Computed values

Crystal  Space group  System  Theory  Result
ZrNb₄  C2/m  -  DFT (r2SCAN)  average nearest-neighbor distance at the 14-coordinate Zr site 3.119 Å
Ag₂GeS₃  Imm2  CB electrons  HSE06 with spin–orbit coupling  maximum PF/τ at 300 K 9.4 ×10¹⁰ W/(m K² s); maximum PF/τ at 600 K 24 ×10¹⁰ W/(m K² s); maximum PF/τ at 900 K 39 ×10¹⁰ W/(m K² s)
Ir₄Be₃Si(116) slab  I4/mmm  -  DFT (r2SCAN)  surface formation energy 2.77 J/m2
cubic lead titanate (100) deposited on orthorhombic calcium stannate (010)  -  -  r2SCAN+rVV10 with HSE06 band edges  hole barrier from PbTiO₃ into CaSnO₃ 1.31 eV; electron barrier from CaSnO₃ into PbTiO₃ -0.19 eV
Mg₃V₂O₈  R-3m  oxygen self-interstitial (Oᵢ), at the defect's most favorable μ limit  r2SCAN with HSE06 band edges  formation energy with the Fermi level at midgap 3.44 eV
rock-salt CaSe  -  hydrogen interstitial (Hᵢ)  r2SCAN+rVV10 with HSE06 band edges  (+/-) charge transition level above the VBM 1.66 eV; (+/-) charge transition level below the CBM 1.31 eV
Pd4Pt4Al  I4/mmm  -  DFT (r2SCAN)  width of the hyperbolic frequency range 0.00 eV; average imaginary part of the interband relative permittivity (800–2500 nm) 57
Be₂(BO₃)(OH)·H₂O  P1  -  r2SCAN+rVV10  principal EFG component Vzz at the B site 2.60 ×10²¹ V/m²; electric field gradient asymmetry η at the boron nucleus 0.01; magnitude of the B quadrupole coupling constant 2.56 MHz; highest NQR transition frequency for B 1.28 MHz
La₂RhCu  P2₁/m  -  DFT (r2SCAN)  C11 68.5 GPa; C12 61.5 GPa; C13 46.8 GPa; C22 85.8 GPa; C23 59.9 GPa; C33 85.2 GPa
C18H10Cl2N2O2  P-1  -  r2SCAN+rVV10  B/G 2.14; P-wave velocity VP 4.16 km/s; transverse sound velocity 2.23 km/s; mean acoustic wave velocity 2.50 km/s; Debye temperature 343 K; glass limit of κ_lat 1.0 W m⁻¹ K⁻¹
Ba₄CaTe₅  R-3m  -  r2SCAN+rVV10  effective mass of electrons 0.39 m_0
CaMgAg2  P4/mmm  -  DFT (r2SCAN)  ε2^inter(0.5 eV) 27; ε2^inter(0.75 eV) 19; ε2^inter(1 eV) 20; ε2^inter(1.25 eV) 19; ε2^inter(1.5 eV) 20; ε2^inter(2 eV) 11
C₉H₇NO₄Zn  C2/c  hydrogen vacancy (V_H), Wyckoff site 8f, x = 0.23, y = 0.17, z = 0.12  hybrid DFT (HSE06)  (+/0) charge transition level above the VBM 2.76 eV; (+/0) charge transition level below the CBM 1.94 eV; (0/-) charge transition level above the VBM 3.22 eV; (0/-) charge transition level below the CBM 1.47 eV
Ca₂LaRuO₆  Pc  temp. 600 K  DFT (r2SCAN)  lattice thermal conductivity along the a axis within a single 100 nm grain 1.3 W m⁻¹ K⁻¹; phonon thermal conductivity in the b direction inside one 100 nm grain 1.3 W m⁻¹ K⁻¹; κL ∥ c (within one 100 nm grain) 1.3 W m⁻¹ K⁻¹
Mn5Si3-type Zr₅Si₃  -  -  DFT (r2SCAN)  resistivity × MFP, worst axis 32.5 ×10⁻¹⁶ Ω m²
Sr₃Mn₂PuO₉  P-3m1  -  r2SCAN+U  2p orbital population per O atom (occupied states) 5.0; normalized first moment of the occupied O 2p projected density of states about the VBM -3.05 eV